Calculated properties

| formula | space group | case | method | remark | result |
|---|---|---|---|---|---|
| HgMgS2 | R3m | - | PBEsol+D3(BJ) | - | directionally averaged hole effective mass (harmonic mean) 0.293 mₑ |
| SnZrSi2O8 | I-4 | 1 + 1 superlattice | MGGAC | doubtful | directionally averaged hole effective mass (harmonic mean) 1.768 mₑ |
| NbAg2LiSe4 | P-42m | - | DFT-PBEsol | - | directionally averaged hole effective mass (harmonic mean) 0.692 mₑ; polycrystalline shear modulus in the Voigt-Reuss-Hill approximation 8.53 GPa; modulus of elasticity (Hill average) 22.15 GPa; stiffness matrix element C11 55.41 GPa; stiffness matrix element C12 9.45 GPa; stiffness matrix element C13 4.35 GPa |
| MgGeIn2O5 | P3m1 | - | DFT (LDA) | doubtful | directionally averaged hole effective mass (harmonic mean) 2.214 mₑ |
| ZnPbNa2F6 | Fm-3m | - | DFT-r2SCAN | - | directionally averaged hole effective mass (harmonic mean) 0.853 mₑ |
| InB3N4 | P-43m | - | GFN1-xTB (tight binding) | - | directionally averaged hole effective mass (harmonic mean) 1.077 mₑ; polycrystalline shear modulus in the Voigt-Reuss-Hill approximation 123.6 GPa; modulus of elasticity (Hill average) 318.3 GPa; stiffness matrix element C11 382.3 GPa; stiffness matrix element C12 182.7 GPa |
| TlKI2 | R-3m | at 6 GPa | vdW-DF-cx | doubtful: it relaxed to a cell whose proportions differ from the given one's by over 8% | directionally averaged hole effective mass (harmonic mean) 0.549 mₑ |
| Mg2CuAlSe4 | I-42m | - | DFT-r2SCAN | - | directionally averaged hole effective mass (harmonic mean) 0.966 mₑ |
| CaLiCl3 | R3c | - | DFT-PBEsol | - | directionally averaged hole effective mass (harmonic mean) 1.279 mₑ |
| TiS3 (titanium trisulfide) | Cmcm | 2D form, 1 layer | revTPSS | doubtful: the gap is so narrow that the bands may be inverted | directionally averaged hole effective mass (harmonic mean) 0.464 mₑ |
| Li2KSb | R3m | - | DFT (LDA) | doubtful | directionally averaged hole effective mass (harmonic mean) 0.413 mₑ |
| BiSbNb2O8 | P-1 | - | N12 | doubtful | directionally averaged hole effective mass (harmonic mean) 2.043 mₑ |
| BiRhS | P2_13 | at 3 GPa | DFT-r2SCAN | - | directionally averaged hole effective mass (harmonic mean) 0.375 mₑ |
| C2H6N10O2 | P-1 | +2% biaxial strain in the (001) plane, other dimensions held | optB86b-vdW | doubtful | directionally averaged hole effective mass (harmonic mean) 5.021 mₑ |
| Mg4InGaAs2N8 | Pm | - | mBEEF | doubtful | directionally averaged hole effective mass (harmonic mean) 1.564 mₑ |
| In2SbPS6 | Pmn2_1 | - | DFT-r2SCAN | - | directionally averaged hole effective mass (harmonic mean) 1.606 mₑ |
| Cs4SeTe | R-3m | - | HLE16 | doubtful | directionally averaged hole effective mass (harmonic mean) 4.168 mₑ |
| MnSrNa2P2O8 | P-3m1 | - | DFT-r2SCAN | doubtful | directionally averaged hole effective mass (harmonic mean) 3.436 mₑ |
| PbZrHf2O8 | P-42m | - | TPSS | - | directionally averaged hole effective mass (harmonic mean) 1.692 mₑ; median of the energy distribution of optical transitions 7.389 eV |
| CdPb4Te5 | I4/mmm | - | DFT-PBEsol | doubtful: the gap is so narrow that the bands may be inverted | directionally averaged hole effective mass (harmonic mean) 0.145 mₑ |
| Sr2NCl (strontium nitride chloride) | R-3m | on the lattice of Ca2NCl | DFT (LDA) | - | directionally averaged hole effective mass (harmonic mean) 1.816 mₑ |
| HgCdMg4Se6 | P1 | - | BLYP+D3 | doubtful | directionally averaged hole effective mass (harmonic mean) 0.429 mₑ |
| SiBi4Se7 | P-3m1 | - | DFT (LDA) | doubtful: the gap is so narrow that the bands may be inverted | directionally averaged hole effective mass (harmonic mean) 0.255 mₑ |
| GaScCO | R-3m | - | DFT (LDA) | - | directionally averaged hole effective mass (harmonic mean) 0.294 mₑ |